Pt3Mn4 [R3, No. 146], under 10 GPa by PBEsol+DMFT (remark: not the ground state) => electronic heat capacity coefficient γ 94.43 mJ/(mol K²)